KCuMnSe3 (#11) by r²SCAN -> Bader volume averaged over K sites 21.5 Å3, Bader volume averaged over Cu sites 13.1 Å3, Bader volume averaged over Mn sites 10.8 Å3, Bader volume averaged over Se sites 31.3 Å3
NaAgMnCl6 (#5) by r2SCAN+U+rVV10 shifted to the HSE06 gap -> calculated absorption threshold measured from the band-gap energy 0.00 eV, optical absorption edge at 10 μm⁻¹ (direct transitions only) 1.67 eV, absorption coefficient at 589 nm from direct transitions 2.7 per μm, η_max of an ideal 0.5 μm thick solar cell (direct transitions only) 31.0 %